With rev-vdW-DF2, we obtain for Ga2ZrI6 (P-31m) a total spin moment of 0.00 μB per formula unit.
Calculations on monoclinic AgPuTeSe (C2/m, No. 12) with r2SCAN+rVV10 yield a net magnetic moment of 0.00 μB per formula unit.
With r2SCAN meta-GGA, we obtain for Zn30SiTe29 (P1) (remark: the magnetic order is undecided) a total magnetic moment per formula unit of 1.15 μB.
Calculations on Pr2MoC2 (P42/mnm) with r2SCAN meta-GGA (remark: 4f moments left out) yield a total magnetic moment per formula unit of 0.00 μB.
With r2SCAN+U, we obtain for Na2CrCl6 (P21/c) a magnetic moment of 2.00 μB per formula unit.
Calculations on hexagonal Fe6SiSn2 (P-62m, No. 189) with WC yield a net moment of 12.41 μB/formula unit.
With WC, we obtain for tetragonal TaTiCo4Al2 (P4/mmm, No. 123) a M_tot per f.u. of 2.72 μB.
With vdW-DF-cx, we obtain for cubic SrCaFeBiO6 (F-43m, No. 216) (remark: another spin order may be lower) a net moment per formula unit of 2.89 μB.
Calculations on monoclinic K2PbCl6 (P21/c, No. 14) with r2SCAN+rVV10 yield a total spin moment of 0.00 μB/formula unit.
With r2SCAN meta-GGA, we obtain for orthorhombic Ca3Os2MnO9 (Cmcm, No. 63) a magnetic moment of 0.01 μB per formula unit.
With DFT (PBE), we obtain for cubic Sn2FeTaO6 (Fm-3m, No. 225) (remark: not the ground state) a total magnetic moment per formula unit of 4.84 μB.
With r2SCAN+rVV10, we obtain for tetragonal BaY2PdO5 (P4/mbm, No. 127) a magnetic moment of 0.00 μB/formula unit.
Calculations on Co6CuAg (Pmm2) with DFT-LDA (remark: another spin order may be lower) yield a net moment of 9.75 μB/formula unit.
With r2SCAN meta-GGA, we obtain for tetragonal TiNbGa2 (I4/mmm, No. 139) a magnetic moment of 0.00 μB/formula unit.
With r2SCAN meta-GGA, we obtain for monoclinic Ti4Pd3Si4 (Pm, No. 6) a net moment per formula unit of 0.00 μB.
With HISS, we obtain for rhombohedral SrCoF6 (R-3m, No. 166) (remark: doubtful: the run may have ended in a false, metastable or unconverged electronic or spin state; other calculations of this phase find no net moment) a total magnetic moment of 3.00 μB per formula unit.
With r2SCAN+rVV10, we obtain for monoclinic LiCrP2Se6 (C2, No. 5) a magnetic moment of 3.0 μB/formula unit.
Calculations on cubic RuSe2 with r2SCAN meta-GGA yield a total magnetic moment of 0.00 μB/formula unit.
With optB88-vdW, we obtain for rhombohedral MgMoBr6 (R-3, No. 148) (remark: another spin order may be lower) a net magnetic moment of 2.00 μB per formula unit.
With r2SCAN meta-GGA, we obtain for cubic Co2ZnSi (Fm-3m, No. 225) a total magnetic moment of 0.00 μB per formula unit.
Calculations on alpha-Cs2MoO4 with r2SCAN+rVV10 yield a net moment per formula unit of 0.00 μB.
With r2SCAN meta-GGA, we obtain for hexagonal Ti2ON (P63/mmc, No. 194) a total spin moment of 0.00 μB/formula unit.
With r2SCAN+rVV10, we obtain for monoclinic FePb2Sb (C2/m, No. 12) (remark: the magnetic order is undecided) a net moment of 2.74 μB/formula unit.
Calculations on hexagonal ErNi2Sn (P63/mmc, No. 194) with r2SCAN meta-GGA (remark: 4f moments left out) yield a magnetic moment per formula unit of 0.00 μB.
Calculations on tetragonal Rh5SnSi2 (I4/mcm, No. 140) with DFT (PBEsol) yield a total magnetic moment per formula unit of 0.00 μB.
With r2SCAN meta-GGA, we obtain for rhombohedral InAl(BO3)2 (R-3, No. 148) a total spin moment per formula unit of 0.00 μB.
With r2SCAN meta-GGA, we obtain for Cs4Ag2Te3 (Cmcm) a total magnetic moment of 0.00 μB per formula unit.
With r2SCAN meta-GGA, we obtain for tetragonal Gd2MgNi2 (P4/mbm, No. 127) a net magnetic moment of 0.00 μB/formula unit.
Calculations on rhombohedral LiOsP2O6 (R3m, No. 160) with HSE06 hybrid DFT (remark: another spin order may be lower) yield a total spin moment of 3.0 μB per formula unit.
With MS1, we obtain for tetragonal Cr4NbGa3 (I4/mmm, No. 139) (remark: another spin order may be lower) a total magnetic moment of 9.45 μB/formula unit.
Calculations on cubic TiFe4Pt (F-43m, No. 216) with r2SCAN meta-GGA yield a magnetic moment of 9.38 μB/formula unit.
With r2SCAN meta-GGA, we obtain for monoclinic Hf2ZrO (Cc, No. 9) a magnetic moment of 0.00 μB per formula unit.